compound & symmetry & theory & calculated band gap [eV] \\
\hline
Tl₄AcNp₃O₁₂ & Im3̄m & HSE & 2.76 \\